## Fe2SSe [P4mm]
PBE+D2 results
remark: doubtful
cell volume (4 atoms): 66.34 Å³